DFT results

With r2SCAN meta-GGA, we obtain for In4AlSbAs4 (space group #8) a conventional cell volume of 571.5 Å³, a number of formula units Z of 2 and a volume per atom of 28.58 Å³.
Calculations on MnPt7Si2 (space group I4/mmm) with DFT-LDA yield a conventional cell volume of 293.7 Å³, a number of formula units Z of 2 and a volume per atom of 14.68 Å³.
With r2SCAN+rVV10, we obtain for SrNiGeZn2 (space group #63) a conventional cell volume of 369.5 Å³ and a number of formula units Z of 4.
With SevenNet-l3i5 (machine-learned potential), we obtain for BaCaTi2O6 (barium calcium titanium oxide) (space group #38) a conventional cell volume of 253.9 Å³ and a number of formula units Z of 2.